Calculated properties

formula  space group  functional  ε″ (interband, 0.5 eV)  ε″ (interband, 0.75 eV)  ε″ (interband, 1 eV)  ε″ (interband, 1.25 eV)  ε″ (interband, 1.5 eV)  ε″ (interband, 2 eV)
rhombohedral Zr6IrIn  R-3, #148  DFT-r2SCAN  76  57  43  35  31  23
Ag4Te2Se  C2/m  DFT-r2SCAN  6.8  5.6  7.3  8.5  12  10